Within LDA, delta1-MoN is found to have a volume of the conventional unit cell (Z = 1) of 19.47 Å³. Within PET-OMat-S (machine-learned potential), TiTaGeSi$_3$ [C2] is found to have a volume of the conventional unit cell (12 atoms) of 178.7 Å³. Within rev-vdW-DF2, TiAg [Pm-3m] is found to have a conventional cell volume of 34.46 Å³ and a number of formula units Z of 1. Co$_3$Ag$_7$ [C2/m] was studied in PBEsol, where its unit cell volume equals 301.0 Å³ and its number of formula units Z equals 2.